Calculated properties

Crystal & Space group & Theory & Highest longitudinal-optic (LO) polar mode frequency [1/cm] \\
\hline
Pr2O3 & Ia-3 & r2SCAN & 559 \\
AgCN4H4 & P-1 & r2SCAN and r2SCAN+rVV10 & 3472 \\
europium aluminum borate & C2 & r2SCAN and HSE06 & 1485 \\
Ag$_{4}$CdS$_{7}$Si$_{2}$ & Cc & r2SCAN & 577 \\